First-principles data

According to r2SCAN, triclinic Hf7N8 [P-1] has a modulus of elasticity in shear of 170 GPa, a modulus of elasticity in tension of 415 GPa, a negative ratio of transverse to axial strain of 0.22, a crystal density of 12.4 g/cc, a bulk modulus (K) of 250 GPa and an elastic anisotropy (universal index) of 0.12.

According to r2SCAN, orthorhombic Ir3O8Sb [Immm] has a modulus of elasticity in shear of 101 GPa and a modulus of elasticity in tension of 269 GPa.

According to r2SCAN, Rh2VIn [P4/mmm] has a modulus of elasticity in shear of 79.5 GPa, a modulus of elasticity in tension of 210 GPa, a negative ratio of transverse to axial strain of 0.32, a crystal density of 10.2 g/cc, a bulk modulus (K) of 194 GPa and an elastic anisotropy (universal index) of 0.50.

According to r2SCAN, cubic GePdTi6 [Pm-3] has a modulus of elasticity in shear of 62.2 GPa, a modulus of elasticity in tension of 162 GPa, a negative ratio of transverse to axial strain of 0.30, a crystal density of 6.05 g/cc, a bulk modulus (K) of 137 GPa and an elastic anisotropy (universal index) of 0.05.

At the r2SCAN level, tetragonal Cu4Ge3SiSr2 [P-4m2] shows a modulus of elasticity in shear of 42.0 GPa, a modulus of elasticity in tension of 108 GPa, a negative ratio of transverse to axial strain of 0.28, a crystal density of 6.20 g/cc, a bulk modulus (K) of 81.9 GPa and an elastic anisotropy (universal index) of 0.10.

At the r2SCAN level, Pd2AuGa [P4/mmm] shows a modulus of elasticity in shear of 60.1 GPa, a modulus of elasticity in tension of 161 GPa, a negative ratio of transverse to axial strain of 0.34, a crystal density of 13 g/cc, a bulk modulus (K) of 167 GPa and an elastic anisotropy (universal index) of 0.41.

According to r2SCAN, orthorhombic LiMn2Te3 [Imm2] has a modulus of elasticity in shear of 5 GPa and a modulus of elasticity in tension of 14 GPa.

At the r2SCAN+U level, rhombohedral Ba3IrMn2O9 [R-3m] shows a modulus of elasticity in shear of 56.7 GPa, a modulus of elasticity in tension of 145 GPa, a negative ratio of transverse to axial strain of 0.28, a crystal density of 7.07 g/cc, a bulk modulus (K) of 109 GPa and an elastic anisotropy (universal index) of 0.69.

At the r2SCAN level, tetragonal C3Mo2Ta2 [P4/nmm] shows a modulus of elasticity in shear of 177.3 GPa and a modulus of elasticity in tension of 449 GPa.

At the r2SCAN level, L12 Pt3Zr shows a modulus of elasticity in shear of 111 GPa, a modulus of elasticity in tension of 288 GPa, a negative ratio of transverse to axial strain of 0.30, a crystal density of 17.3 g/cc, a bulk modulus (K) of 242 GPa and an elastic anisotropy (universal index) of 0.17.

At the r2SCAN+rVV10 level, monoclinic ordered Hf0.5Ti0.5S3 [Pm] shows a modulus of elasticity in shear of 27.7 GPa, a modulus of elasticity in tension of 68.8 GPa, a negative ratio of transverse to axial strain of 0.24, a crystal density of 4.45 g/cc, a bulk modulus (K) of 39.2 GPa and an elastic anisotropy (universal index) of 2.5.

At the PBEsol level, cubic CGaTi3 [Pm-3m] shows a modulus of elasticity in shear of 106 GPa and a modulus of elasticity in tension of 263 GPa.

At the r2SCAN+rVV10 level, cubic Ba2CaO6Te [Fm-3m] shows a modulus of elasticity in shear of 75 GPa and a modulus of elasticity in tension of 187 GPa.

At the r2SCAN level, Nb8Si11As5 [Pmm2] shows a modulus of elasticity in shear of 118 GPa and a modulus of elasticity in tension of 287 GPa.

According to r2SCAN, monoclinic CCr2Si2Zr2 [C2/m] has a modulus of elasticity in shear of 94.1 GPa, a modulus of elasticity in tension of 235 GPa, a negative ratio of transverse to axial strain of 0.25, a crystal density of 5.83 g/cc, a bulk modulus (K) of 156 GPa and an elastic anisotropy (universal index) of 0.40.

At the r2SCAN level, tetragonal FeMn2NNi [P4/mmm] shows a modulus of elasticity in shear of 96.7 GPa, a modulus of elasticity in tension of 244 GPa, a negative ratio of transverse to axial strain of 0.26, a crystal density of 6.84 g/cc, a bulk modulus (K) of 169 GPa and an elastic anisotropy (universal index) of 0.21.

According to r2SCAN, tetragonal B18Ba2Ca [P4/mmm] has a modulus of elasticity in shear of 120 GPa, a modulus of elasticity in tension of 285 GPa, a negative ratio of transverse to axial strain of 0.19, a crystal density of 3.74 g/cc, a bulk modulus (K) of 152 GPa and an elastic anisotropy (universal index) of 0.90.

At the r2SCAN+rVV10 level, NaCl-type BaPo shows a modulus of elasticity in shear of 16.9 GPa, a modulus of elasticity in tension of 42.5 GPa, a negative ratio of transverse to axial strain of 0.26, a crystal density of 6.30 g/cc, a bulk modulus (K) of 29.3 GPa and an elastic anisotropy (universal index) of 1.7. As measured, it has a density of 6.3 g/cm³ (halite type).

According to r2SCAN+U, Mg3V2O5 [R-3m] has a modulus of elasticity in shear of 122 GPa and a modulus of elasticity in tension of 297 GPa.

At the r2SCAN level, V6GeAs [Pm-3] shows a modulus of elasticity in shear of 99.1 GPa, a modulus of elasticity in tension of 256 GPa, a negative ratio of transverse to axial strain of 0.29, a crystal density of 7.15 g/cc, a bulk modulus (K) of 204 GPa and an elastic anisotropy (universal index) of 0.20.

According to r2SCAN+U, DyFeO3 orthoferrite has a modulus of elasticity in shear of 92 GPa and a modulus of elasticity in tension of 239 GPa.